GeIn<sub>4</sub>S<sub>3</sub> [I4/mmm] by r2SCAN -> total magnetic moment per atom 0.00 Bohr magnetons per atom
Ba<sub>2</sub>CdSn<sub>2</sub>Zn [C2/m] by PBEsol -> mean density of states in a window of roughly ±0.4 eV centred on E<sub>F</sub> 0.384 states/eV per atom, polycrystalline shear modulus in the Voigt-Reuss-Hill approximation 24.77 GPa, Hill-averaged Young's modulus 60.87 GPa, frequency of the highest optical mode at Γ in the computed cell 171.5 1/cm, polycrystalline Poisson's ratio ν (Hill average) 0.229, longitudinal sound speed in the polycrystalline material 3.418 km s⁻¹
V3Si2O8 [Pc] by r2SCAN+U and HSE06 (remark: signs depend on the cell's orientation) -> d<sub>11</sub> -5.5 pC/N, d<sub>12</sub> 2.4 pC/N, d<sub>13</sub> 3.4 pC/N, d<sub>15</sub> -7.6 pC/N, d<sub>24</sub> -2.7 pC/N, d<sub>26</sub> -2.1 pC/N
Cu<sub>2</sub>PaS<sub>6</sub>Tl<sub>3</sub> [C2/m] by HSE06 -> computed E<sub>g</sub> (direct) 0.58 eV, computed electronic band gap E<sub>g</sub> with SOC included 0.46 eV, computed direct band gap with SOC 0.59 eV
CuPZr [I4/mmm] by r2SCAN -> interband ε<sub>2</sub> at 0.5 eV 33, interband ε<sub>2</sub> at 0.75 eV 19, interband ε<sub>2</sub> at 1 eV 19, interband ε<sub>2</sub> at 1.25 eV 19, interband ε<sub>2</sub> at 1.5 eV 16, interband ε<sub>2</sub> at 2 eV 17
Cl<sub>5</sub>Lu<sub>2</sub>O<sub>2</sub> [Cmmm] by MACE-MPA-0 (machine-learned potential) -> lowest ω<sub>opt</sub>(Γ) (< 0 if imaginary) -42.40 1/cm
AsGePSnZn [P1] by HSE06 -> lowest ω<sub>opt</sub>(Γ) (< 0 if imaginary) 67.07 1/cm
K3AmO4 [P2/c] by r2SCAN -> energy above the convex hull 0.0 meV atom⁻¹, cohesive energy per atom 4.15 eV atom⁻¹, calculated density 5.00 g cm⁻³, formation energy per atom including spin-orbit coupling -2.196 eV atom⁻¹